First-principles data

r²SCAN gives TlCd2PaO6 in R3, no. 146 an E_above_hull of 58 meV/atom, an atomisation energy per atom of 4.78 eV per atom, a theoretical density of 8.70 g cm⁻³ and a DFT+SOC formation energy of -2.013 eV per atom.

r2SCAN+rVV10 gives Ba2PCl in R-3m, no. 166 an E_above_hull of 0.0 meV/atom, an atomisation energy per atom of 4.32 eV per atom and a theoretical density of 4.07 g cm⁻³. In the lab, it shows a density of 4.01 g/cm³ (anti-α-NaFeO2 type).

r2SCAN+rVV10 predicts that Ba2SiS4 in Ama2 has an E_above_hull of 71 meV/atom, an atomisation energy per atom of 4.93 eV per atom and a theoretical density of 3.65 g cm⁻³. Experiment gives Ba2SiS4 (orthorhombic, Pnma) a density of 3.936 g/cm³ (single crystal, X-ray density).

r²SCAN gives Rb2PbIn2O6 in C2/m, no. 12 an E_above_hull of 0.0 meV/atom, an atomisation energy per atom of 3.97 eV per atom, a theoretical density of 6.24 g cm⁻³ and a DFT+SOC formation energy of -1.573 eV per atom.

r²SCAN predicts that Am3SbO7 in P-1, no. 2 has an E_above_hull of 8 meV/atom, an atomisation energy per atom of 5.46 eV per atom, a theoretical density of 10.17 g cm⁻³ and a DFT+SOC formation energy of -2.832 eV per atom.

r2SCAN+U gives NaMo3O4(PO4)3 in P-1, no. 2 an E_above_hull of 3 meV/atom and a theoretical density of 3.64 g cm⁻³.

r²SCAN predicts that elpasolite K2NaLuF6 has an E_above_hull of 30 meV/atom, an atomisation energy per atom of 4.79 eV per atom and a theoretical density of 4.01 g cm⁻³.

r2SCAN+rVV10 predicts that KDyMgCl6 in P-31c (remark: 4f levels left out) has an E_above_hull of 22 meV/atom and a theoretical density of 2.85 g cm⁻³.

r2SCAN+rVV10 gives Y7C2NI12 in P-1, no. 2 an E_above_hull of 0.0 meV/atom, an atomisation energy per atom of 4.64 eV per atom, a theoretical density of 4.80 g cm⁻³ and a DFT+SOC formation energy of -1.528 eV per atom.

r²SCAN gives Tl2U3O8(TeO3)2 in P-1, no. 2 an E_above_hull of 0.0 meV/atom, an atomisation energy per atom of 5.44 eV per atom, a theoretical density of 7.12 g cm⁻³ and a DFT+SOC formation energy of -2.342 eV per atom.

r2SCAN+U predicts that Na4NpO5 in I4/m has an E_above_hull of 0.0 meV/atom and a theoretical density of 5.28 g cm⁻³.

r2SCAN+rVV10 predicts that PbGa2Br8 in C2/m has an E_above_hull of 21 meV/atom, an atomisation energy per atom of 2.86 eV per atom, a theoretical density of 4.37 g cm⁻³ and a DFT+SOC formation energy of -0.922 eV per atom.

r2SCAN+rVV10 predicts that C9H14CuF3O3S in P-1 has an E_above_hull of 240 meV/atom, an atomisation energy per atom of 4.38 eV per atom and a theoretical density of 1.85 g cm⁻³.

r²SCAN gives Ba2BiPuO6 in C2/m an E_above_hull of 0.0 meV/atom, an atomisation energy per atom of 5.37 eV per atom, a theoretical density of 8.09 g cm⁻³ and a DFT+SOC formation energy of -2.688 eV per atom.

r2SCAN+rVV10 gives C15H13Br2ClN2O3 in P-1, no. 2 an E_above_hull of 316 meV/atom, an atomisation energy per atom of 4.85 eV per atom and a theoretical density of 1.96 g cm⁻³.

r²SCAN predicts that SrZn2F6 in C2/m, no. 12 has an E_above_hull of 28 meV/atom, an atomisation energy per atom of 4.23 eV per atom and a theoretical density of 4.19 g cm⁻³.

r2SCAN+U gives KFe2(HSeO3)(SeO3)3 in P2, no. 3 an E_above_hull of 0.0 meV/atom and a theoretical density of 3.90 g cm⁻³.

r²SCAN gives LiMgGaF6 in P42nm, no. 102 an E_above_hull of 0.0 meV/atom, an atomisation energy per atom of 4.57 eV per atom and a theoretical density of 3.78 g cm⁻³.

r²SCAN gives Ca2IrO4 in Pbca, no. 61 an E_above_hull of 51 meV/atom, an atomisation energy per atom of 5.47 eV per atom, a theoretical density of 6.33 g cm⁻³ and a DFT+SOC formation energy of -2.260 eV per atom.

r2SCAN+rVV10 gives WMo2Te2Se4 in P3m1, no. 156 an E_above_hull of 39 meV/atom, an atomisation energy per atom of 4.54 eV per atom, a theoretical density of 7.63 g cm⁻³ and a DFT+SOC formation energy of -0.507 eV per atom.

r²SCAN predicts that Pu2Cl2F3 in C2/m has an E_above_hull of 16 meV/atom, an atomisation energy per atom of 5.06 eV per atom, a theoretical density of 7.93 g cm⁻³ and a DFT+SOC formation energy of -3.312 eV per atom.

r²SCAN predicts that SrNbF6 in R-3m, no. 166 has an E_above_hull of 62 meV/atom, an atomisation energy per atom of 5.31 eV per atom and a theoretical density of 2.89 g cm⁻³.

r²SCAN predicts that RuTa2O7F in Cmmm, no. 65 has an E_above_hull of 15 meV/atom, an atomisation energy per atom of 6.40 eV per atom, a theoretical density of 7.66 g cm⁻³ and a DFT+SOC formation energy of -2.487 eV per atom.

r²SCAN gives ScCoH3 in Cmcm, no. 63 an E_above_hull of 0.0 meV/atom, an atomisation energy per atom of 3.66 eV per atom and a theoretical density of 4.56 g cm⁻³.

r²SCAN gives SrPd(IO3)4 in P1, no. 1 an E_above_hull of 0.0 meV/atom, an atomisation energy per atom of 3.22 eV per atom, a theoretical density of 5.10 g cm⁻³ and a DFT+SOC formation energy of -0.709 eV per atom.

r²SCAN predicts that Tl2Rh2PuO6 in C2/m, no. 12 has an E_above_hull of 58 meV/atom, an atomisation energy per atom of 4.72 eV per atom, a theoretical density of 9.18 g cm⁻³ and a DFT+SOC formation energy of -1.492 eV per atom.

r²SCAN predicts that Bi2InO4Cl in P4/mmm, no. 123 has an E_above_hull of 8 meV/atom, an atomisation energy per atom of 3.97 eV per atom, a theoretical density of 8.10 g cm⁻³ and a DFT+SOC formation energy of -1.409 eV per atom.

r²SCAN predicts that Zr2(PO4)2(SeO4) in Cc, no. 9 has an E_above_hull of 0.0 meV/atom, an atomisation energy per atom of 5.72 eV per atom and a theoretical density of 3.18 g cm⁻³.

r2SCAN+U predicts that Fr2KMnF6 in I4/mmm has an E_above_hull of 0.0 meV/atom, a theoretical density of 5.68 g cm⁻³ and a DFT+SOC formation energy of -2.987 eV per atom.

r2SCAN+rVV10 gives Tl3Y3PaS8 in R-3m, no. 166 an E_above_hull of 30 meV/atom, an atomisation energy per atom of 5.18 eV per atom, a theoretical density of 5.47 g cm⁻³ and a DFT+SOC formation energy of -1.713 eV per atom.

r2SCAN+rVV10 predicts that Rb2BaHg2Se4 in C2/m, no. 12 has an E_above_hull of 15 meV/atom, an atomisation energy per atom of 2.95 eV per atom, a theoretical density of 5.79 g cm⁻³ and a DFT+SOC formation energy of -1.160 eV per atom.

r²SCAN predicts that KHC3O2 in P21/c, no. 14 has an E_above_hull of 223 meV/atom, an atomisation energy per atom of 5.36 eV per atom and a theoretical density of 2.01 g cm⁻³.